Calculated properties

crystal, symmetry, method, result
Cs12As4Se11, P1, HSE06+D3, cell volume V (27 atoms) 1056 Å³
K1 Ni2 Te3, P-3m1, r²SCAN+rVV10, unit-cell volume (12 atoms) 325.9 Å³